Calculated properties

crystal  space group  system  functional  upper cut-off frequency enclosing 50% of the integrated spectral thermal conductivity κ(ω) for 100 nm grains [cm^-1]  upper cut-off frequency enclosing 90% of the integrated spectral thermal conductivity κ(ω) for 100 nm grains [cm^-1]
CaAl2Si2O8  P-3c1  at 600 K  r²SCAN  115  391
La3InS6  P2_12_12  at 600 K  r²SCAN  49  117
WOF3  P2_12_12_1  at 600 K  r²SCAN+U  47  781
Cu2HgIn2S5  Cm  at 300 K  r²SCAN  56  104
MnHfBr6  P-31c  at 300 K  r²SCAN+U+rVV10  30  61
GdScO3  R-3  at 600 K  r²SCAN  65  272
CuGa2AsSe2  I-4m2  at 600 K  r²SCAN  59  110
rock-salt holmium mononitride  -  at 600 K  r²SCAN  126  360
CrVO4-type indium(III) phosphate  -  at 300 K  r²SCAN  92  217
Li3VO4·6H2O  R3  at 300 K  r²SCAN  56  177
Ba2SrIn2O6  I4/mmm  at 300 K  r²SCAN  77  460
HfTaMoO6  P-31c  at 600 K  r²SCAN+U  88  267
Mg7NiO8  P4/mmm  at 300 K  r²SCAN+U  191  418
orthorhombic chromium orthovanadate  -  at 600 K  r²SCAN+U  121  295
SrMg3Si2  C2/m  at 600 K  r²SCAN  53  170
BiGaSeO6  P-31c  at 600 K  r²SCAN  81  374
Cu2BeSiTe4  I-42m  at 300 K  r²SCAN+rVV10  57  94
La2WO6  P2_12_12_1  at 600 K  r²SCAN  45  162
Co20Al3B6  Fm-3m  at 300 K  r²SCAN  96  195
MgP2  Cmce  at 600 K  r²SCAN  79  199
Ba2Zr3O8  C2/m  at 600 K  r²SCAN  58  231
Sr5Ta4O15  P-3c1  at 600 K  r²SCAN  75  299
post-perovskite calcium ruthenium trioxide  -  at 600 K  r²SCAN  141  447
Ca2FeSbO6  P2_1/c  at 600 K  r²SCAN+U  89  258